Simulation summary

According to r2SCAN+U, Cu2Mn3O8 in C2/m has a saturation magnetic polarisation Js of 0.62 T.
At the r²SCAN level, Eu2NiH6 in I4/mmm shows a saturation magnetic polarisation Js of 1.79 T and a degree of spin polarisation at the Fermi energy of 82 %.
At the r²SCAN level, V2WCr3 in Cmmm shows a saturation magnetic polarisation Js of 0.20 T and a degree of spin polarisation at the Fermi energy of -55 %.
According to r2SCAN+rVV10, TlGdP2S6 in P21 has a saturation magnetic polarisation Js of 0.35 T.
According to r²SCAN, Sc3TiGa4 in Pmma has a saturation magnetic polarisation Js of 0.10 T and a degree of spin polarisation at the Fermi energy of -45 %.
According to r²SCAN, Ag6CuF8 in C2/m has a saturation magnetic polarisation Js of 0.055 T.
At the r²SCAN level, ScCrAs2 in R-3m shows a saturation magnetic polarisation Js of 0.46 T and a degree of spin polarisation at the Fermi energy of -12 %.
At the r²SCAN level, LiPa3U3S8 in R-3m shows a saturation magnetic polarisation Js of 0.091 T.
At the r²SCAN level, Ba3PaRu2O9 in P-3m1 shows a saturation magnetic polarisation Js of 0.16 T and a degree of spin polarisation at the Fermi energy of -100 %.
At the r²SCAN level, SrZnPdF6 in P312 shows a saturation magnetic polarisation Js of 0.17 T.
According to r2SCAN+U, Na2Fe(PO4)F in Pbcn has a saturation magnetic polarisation Js of 0.44 T.
According to r2SCAN+U, Rb6CeCl8 in Fm-3m has a saturation magnetic polarisation Js of 0.033 T and a degree of spin polarisation at the Fermi energy of 81 %.
At the r2SCAN+U+rVV10 level, KPbTiCl6 in Cc shows a saturation magnetic polarisation Js of 0.050 T.
At the r2SCAN+U+rVV10 level, CsV2Cl8 in C2/m shows a saturation magnetic polarisation Js of 0.10 T and a degree of spin polarisation at the Fermi energy of 100 %.
According to r2SCAN+U, Ag4NiF6 in P4/mnc has a saturation magnetic polarisation Js of 0.15 T.
According to r²SCAN, KNb8O14 in Pbam has a saturation magnetic polarisation Js of 0.041 T and a degree of spin polarisation at the Fermi energy of -68 %.
At the r²SCAN level, Sc6Sn2As in P-62m shows a saturation magnetic polarisation Js of 0.26 T and a degree of spin polarisation at the Fermi energy of -41 %.
At the r²SCAN level, Sc2ZrGa in P4/mmm shows a saturation magnetic polarisation Js of 0.30 T and a degree of spin polarisation at the Fermi energy of 6 %.
According to r²SCAN, CaLaPuN3 in P21/m has a saturation magnetic polarisation Js of 0.48 T.
According to r2SCAN+rVV10, C28H24CoN6O8 in P-1 has a saturation magnetic polarisation Js of 0.052 T.
According to r²SCAN, Ni in I4/mmm has a saturation magnetic polarisation Js of 0.75 T and a degree of spin polarisation at the Fermi energy of -72 %. Experimentally, Ni (fcc, Fm-3m) has a saturation magnetisation of 0.61 T (290 K).
At the r²SCAN level, CeGdZn2As2O2 in P4mm shows a saturation magnetic polarisation Js of 0.48 T.
At the r2SCAN+U level, InCrUO6 in P-31c shows a saturation magnetic polarisation Js of 0.32 T.
At the r2SCAN+rVV10 level, Tl2MnSb2S6 in C2/m shows a saturation magnetic polarisation Js of 0.14 T and a degree of spin polarisation at the Fermi energy of 48 %.
At the r²SCAN level, NaEuVO4 in Cmcm shows a saturation magnetic polarisation Js of 0.79 T and a degree of spin polarisation at the Fermi energy of 100 %.
At the r2SCAN+U level, Na4NpO2(CO3)3 in Cc shows a saturation magnetic polarisation Js of 0.049 T.
According to r2SCAN+rVV10, RaEuAgS3 in C2/m has a saturation magnetic polarisation Js of 0.45 T and a degree of spin polarisation at the Fermi energy of 90 %.
At the r²SCAN level, Sc4Co2CuGa in R-3m shows a saturation magnetic polarisation Js of 0.12 T and a degree of spin polarisation at the Fermi energy of -1 %.
At the r2SCAN+U level, Bi2NiRhO6 in P21/c shows a saturation magnetic polarisation Js of 0.097 T and a degree of spin polarisation at the Fermi energy of 75 %.
According to r²SCAN, Sc5Mg2 in I4/mmm has a saturation magnetic polarisation Js of 0.12 T and a degree of spin polarisation at the Fermi energy of 15 %.
According to r²SCAN, K3V5S10 in P1 has a saturation magnetic polarisation Js of 0.24 T.
At the r²SCAN level, K2RhH2F8 in P21/c shows a saturation magnetic polarisation Js of 0.064 T.